## RbTlCa2F6 (Fm-3m)
r²SCAN0 results
unit cell volume: 698.4 Å³
number of atoms in the cell: 40

## beta-NbH
r2SCAN results
unit cell volume (8 atoms): 83.04 Å³
volume per atom: 10.38 Å³

## ordered Nb4NiSn0.5Si0.5 (P422)
PBEsol results
unit cell volume: 197.6 Å³
number of atoms in the cell: 12

## MgCdHg3S5 (Imm2)
r2SCAN results
unit cell volume (20 atoms): 503.7 Å³

## RbV4O8 (Cm)
PBE+U results
unit cell volume: 312.3 Å³
number of formula units Z: 2

## Ga2Al3N5 (R3m)
PET-OMAD-S (machine-learned potential) results
unit cell volume (hexagonal axes): 325.4 Å³
number of formula units Z: 3
volume per atom: 10.85 Å³

## La2OsPtP2O2 (P-4m2)
r2SCAN results
unit cell volume (Z = 1): 140.3 Å³

## Sc2Co (I4/mcm)
PBEsol results
unit cell volume (12 atoms): 214.3 Å³

## Ta2FeAl3 (P63/mmc)
r2SCAN results
unit cell volume (Z = 2): 178.2 Å³
volume per atom: 14.85 Å³

## ordered AlP0.5As0.25Sb0.25 (Pmm2)
PBEsol+D3(BJ)-ATM+SOC results
unit cell volume (8 atoms): 179.5 Å³
volume per atom: 22.44 Å³

## HfTi3 (Imm2)
PET-MAD-S 1.6 (machine-learned potential) results
unit cell volume: 150.6 Å³
number of formula units Z: 2

## SmMgCu (P-62m)
r2SCAN results
unit cell volume: 198.7 Å³
number of atoms in the cell: 9